Crystal  Space group  Theory  Result
La2O2Te  I4/mmm  DFT-r2SCAN  cell volume 224.4 Å³; number of formula units Z 2
cobalt dioxide  Pnnm  DFT-r2SCAN  unit cell volume 50.64 Å³; number of formula units Z 2
Li2MnSnSe4  Pmn21  r²SCAN+rVV10  volume of the conventional unit cell (16 atoms) 400.8 Å³
CuAl2-type Zr₂Ni  -  r²SCAN, at 300 K with vibrations  volume of the unit cell (Z = 4) 222.0 Å³